First-principles data

KMnBiCl6 (P312), spins alternating (10-10) planes by hybrid DFT (HSE06) => calculated band gap 4.76 eV